DFT results

G₀W₀@r2SCAN predicts that Hf$_3$CdN$_4$ (space group Pm$\bar{3}$m) has a G0W0 electron lifetime at 2 eV of 9.4 fs, an electron inelastic mean free path λ at 2 eV in the G0W0 approximation of 5.3 nm, an electron inelastic mean free path λ at 5 eV in the G0W0 approximation of 1.3 nm, an inelastic lifetime τ of 2 eV holes in the G0W0 approximation of 12.3 fs and an inelastic mean free path (IMFP) of 2 eV holes from G₀W₀ of 8.3 nm.
G₀W₀@r2SCAN gives L12 Al$_3$Nb a G0W0 electron lifetime at 2 eV of 6.0 fs, an electron inelastic mean free path λ at 2 eV in the G0W0 approximation of 4.6 nm, an electron inelastic mean free path λ at 5 eV in the G0W0 approximation of 1.5 nm, an inelastic lifetime τ of 2 eV holes in the G0W0 approximation of 6.5 fs and an inelastic mean free path (IMFP) of 2 eV holes from G₀W₀ of 4.0 nm.
G₀W₀@r2SCAN gives ordered BiTe$_{0.5}$Se$_{0.5}$ (space group R$\bar{3}$m) a G0W0 electron lifetime at 2 eV of 4.7 fs, an electron inelastic mean free path λ at 2 eV in the G0W0 approximation of 5.7 nm, an electron inelastic mean free path λ at 5 eV in the G0W0 approximation of 2.7 nm, an inelastic lifetime τ of 2 eV holes in the G0W0 approximation of 15.4 fs and an inelastic mean free path (IMFP) of 2 eV holes from G₀W₀ of 10.1 nm.
G₀W₀@r2SCAN predicts that Ba3SrCa4 (space group Im-3m) (start: r²SCAN) has a G0W0 electron lifetime at 2 eV of 2.3 fs, an electron inelastic mean free path λ at 2 eV in the G0W0 approximation of 0.7 nm, an inelastic lifetime τ of 2 eV holes in the G0W0 approximation of 1.2 fs, an inelastic mean free path (IMFP) of 2 eV holes from G₀W₀ of 0.6 nm and an electron inelastic mean free path λ at 5 eV in the G0W0 approximation of 0.2 nm.
G₀W₀@r2SCAN gives Pb$_2$Rh$_3$S$_2$ (space group C2/m) a G0W0 electron lifetime at 2 eV of 6.4 fs, an electron inelastic mean free path λ at 2 eV in the G0W0 approximation of 3.2 nm, an electron inelastic mean free path λ at 5 eV in the G0W0 approximation of 0.76 nm, an inelastic lifetime τ of 2 eV holes in the G0W0 approximation of 3.2 fs and an inelastic mean free path (IMFP) of 2 eV holes from G₀W₀ of 0.5 nm.
G₀W₀@r2SCAN gives Al$_4$GaZn$_3$ (space group R$\bar{3}$m) a G0W0 electron lifetime at 2 eV of 13.6 fs, an electron inelastic mean free path λ at 2 eV in the G0W0 approximation of 18.2 nm, an electron inelastic mean free path λ at 5 eV in the G0W0 approximation of 4.2 nm, an inelastic lifetime τ of 2 eV holes in the G0W0 approximation of 13.0 fs and an inelastic mean free path (IMFP) of 2 eV holes from G₀W₀ of 16.9 nm.